{"compound": "PbFe2SnO6 (lead iron tin oxide)", "space_group": "No. 146", "method": "PET-OMat-S (machine-learned potential)", "unit cell volume (hexagonal axes) [Å³]": 376.9, "number of atoms in the cell": 30, "volume per atom [Å³]": 12.56}
{"compound": "PtTiSi", "space_group": "F-43m", "method": "PET-OMat-S (machine-learned potential)", "unit cell volume (Z = 4) [Å³]": 199.7}
{"compound": "GeC2Si5", "space_group": "No. 82", "method": "HISS", "unit cell volume [Å³]": 231.3, "number of formula units Z": 2}
{"compound": "Dy4Ni13C4", "space_group": "Cmmm", "method": "r²SCAN", "unit cell volume [Å³]": 529.2, "number of formula units Z": 2}
{"compound": "LaYAg intermetallic", "space_group": "No. 63", "method": "r²SCAN", "unit cell volume (Z = 4) [Å³]": 353.6}
{"compound": "Sc4Lu2SiS5", "space_group": "No. 8", "method": "r²SCAN", "unit cell volume [Å³]": 452.9, "number of atoms in the cell": 24, "volume per atom [Å³]": 18.87}
{"compound": "SnHg3S4", "space_group": "Pmm2", "method": "SevenNet-0 (machine-learned potential)", "unit cell volume [Å³]": 229.2, "number of atoms in the cell": 8}
{"compound": "rock-salt titanium nitride", "space_group": "No. 225", "method": "GGA-PBEsol", "unit cell volume [Å³]": 74.64, "number of formula units Z": 4}
{"compound": "LiZrOsSn intermetallic", "space_group": "No. 216", "method": "r²SCAN", "unit cell volume (16 atoms) [Å³]": 271.7, "volume per atom [Å³]": 16.98}
{"compound": "double perovskite NbScCa2O6", "method": "r²SCAN", "unit cell volume [Å³]": 243.6, "number of formula units Z": 2}
{"compound": "Ta2Co intermetallic", "space_group": "No. 140", "method": "BEEF-vdW", "unit cell volume (Z = 4) [Å³]": 187.5}
{"compound": "Ti4AgAu3Zn8", "space_group": "I4/mmm", "method": "GGA-PBEsol", "unit cell volume [Å³]": 488.1, "number of atoms in the cell": 32}
{"compound": "BABF", "space_group": "No. 190", "method": "r²SCAN", "unit cell volume (Z = 2) [Å³]": 193.8, "volume per atom [Å³]": 12.11}
{"compound": "MnFeCo2 intermetallic", "space_group": "No. 123", "method": "r²SCAN", "unit cell volume (4 atoms) [Å³]": 46.16, "volume per atom [Å³]": 11.54}
{"compound": "MgCdSn2O6", "space_group": "R3", "method": "MACE-MPA-0 (machine-learned potential)", "unit cell volume (hexagonal axes) [Å³]": 375.3, "number of formula units Z": 3}
{"compound": "Ge4Se5O3", "space_group": "No. 1", "method": "MACE-MPA-0 (machine-learned potential)", "unit cell volume (12 atoms) [Å³]": 289.1}
{"compound": "YPd3Pt2 intermetallic", "space_group": "No. 166", "method": "r²SCAN", "unit cell volume (hexagonal axes, 36 atoms) [Å³]": 591.8, "volume per atom [Å³]": 16.44}
{"compound": "CaYLiS3", "space_group": "C2/m", "method": "HSE", "unit cell volume [Å³]": 507.1, "number of formula units Z": 4}
{"compound": "LaAuZn intermetallic", "space_group": "No. 187", "method": "HSE", "unit cell volume (Z = 1) [Å³]": 70.19}
{"compound": "Ba2SrCaAu", "space_group": "P4/mmm", "method": "GGA-PBEsol", "unit cell volume [Å³]": 234.8, "number of atoms in the cell": 5}
{"compound": "Ba2BiTaO6", "space_group": "C2/m", "method": "GGA-PBEsol", "unit cell volume [Å³]": 312.4, "number of formula units Z": 2}
{"compound": "UBC", "space_group": "Cmcm", "method": "HSE", "unit cell volume (Z = 4) [Å³]": 137.1}
{"compound": "AuCu intermetallic", "space_group": "No. 51", "method": "r2SCAN+D3(BJ)-ATM", "unit cell volume [Å³]": 57.68, "number of atoms in the cell": 4}
{"compound": "copper aluminum diselenide", "space_group": "No. 84", "method": "r2SCAN+rVV10", "unit cell volume (Z = 2) [Å³]": 199.9}
{"compound": "Ga2SrGeN4", "space_group": "No. 29", "method": "r²SCAN", "unit cell volume [Å³]": 840.3, "number of atoms in the cell": 64}
{"compound": "ZnMnS2 (zinc manganese sulfide)", "space_group": "No. 115", "method": "r2SCAN+rVV10", "unit cell volume (Z = 1) [Å³]": 80.64, "volume per atom [Å³]": 20.16}
{"compound": "Al4NP2Sb", "space_group": "P-4m2", "method": "HSE", "unit cell volume (8 atoms) [Å³]": 152.0, "volume per atom [Å³]": 19.00}
{"compound": "Ca2Hg7 intermetallic", "space_group": "No. 164", "method": "r²SCAN", "unit cell volume (9 atoms) [Å³]": 220.0}
{"compound": "LaNiPdAl intermetallic", "space_group": "No. 160", "method": "r²SCAN", "unit cell volume (hexagonal axes) [Å³]": 236.8, "number of atoms in the cell": 12, "volume per atom [Å³]": 19.73}
{"compound": "NaTl2CrF6", "space_group": "Fm-3m", "method": "r2SCAN+U", "unit cell volume (40 atoms) [Å³]": 596.4, "volume per atom [Å³]": 14.91}
{"compound": "Cs4CuMnF8", "space_group": "I4/mcm", "method": "PBE+U", "unit cell volume (56 atoms) [Å³]": 1159}
{"compound": "RbLuFeS3 (rubidium lutetium iron sulfide)", "space_group": "No. 11", "method": "r2SCAN+rVV10", "unit cell volume [Å³]": 301.9, "number of formula units Z": 2}